DFT results

Within r²SCAN, Mg3ZrN3F (Pm-3m) is found to have a computed band gap of 1.9 eV.
Within r2SCAN+rVV10, Sr2La2Lu4O11 (P1) is found to have a magnetic moment of 0.0 μB per atom.
CsTlSn2Te6 (P1) was studied in HSEsol, where its computed least direct gap equals 1.60 eV, its density equals 5.70 g/cm³ and its energy above competing phases equals 19 meV/atom.
PbAl2O4 (Ama2) was studied in r²SCAN, where its formation energy equals -2.7 eV per atom.